rev-vdW-DF2 predicts that CsVBr$_6$ [C2/m] has a unit cell volume (Z = 2) of 556.2 Å³.
r²SCAN gives Zr$_2$TiO$_6$ [P4$_2$/mnm] a unit cell volume of 216.2 Å³, a number of atoms in the cell of 18 and a volume per atom of 12.01 Å³.
r²SCAN+rVV10 predicts that K$_2$InGa$_3$I$_6$ [C2/m] has a unit cell volume of 922.8 Å³ and a number of formula units Z of 2.
PBEsol gives Mg2Zr2Li [I4/mmm] a unit cell volume of 204.7 Å³ and a number of atoms in the cell of 10.
r²SCAN predicts that Ba3H5Cl [Cmcm] has a unit cell volume of 755.3 Å³ and a number of formula units Z of 4.
LDA gives Cu$_2$Sb$_3$ [R-3c] a unit cell volume (hexagonal axes, Z = 6) of 626.2 Å³ and a volume per atom of 20.87 Å³.
r²SCAN gives Co2AlSi2 [P-3m1] a unit cell volume (5 atoms) of 60.17 Å³.
rVV10 predicts that Hf$_2$TeS$_3$ [P-3m1] has a unit cell volume of 304.5 Å³ and a number of formula units Z of 2.
PBEsol gives GaAs a unit cell volume (Z = 4) of 185.4 Å³.
MACE-MPA-0 (machine-learned potential) predicts that CoIrPdNi$_5$Si$_8$ [Pm] has a unit cell volume (Z = 1) of 202.9 Å³.
PBEsol gives Ca$_2$Au$_2$Ag$_2$SiGe$_3$ [C2] a unit cell volume of 390.4 Å³ and a number of formula units Z of 2.
r²SCAN gives half-Heusler LuPtSb [F-43m] a unit cell volume (12 atoms) of 273.7 Å³.
r²SCAN gives RbKIrF$_6$ [P312] a unit cell volume (Z = 1) of 182.2 Å³ and a volume per atom of 20.25 Å³.
PBEsol predicts that Ti$_3$Zn$_2$Si [P4/mmm] has a unit cell volume (Z = 1) of 87.07 Å³.
r²SCAN predicts that Sc$_6$IrSb$_2$ [P-62m] has a unit cell volume (Z = 1) of 201.2 Å³.
PBEsol gives In$_3$GaTeS$_3$ [Pm] a unit cell volume (8 atoms) of 194.9 Å³.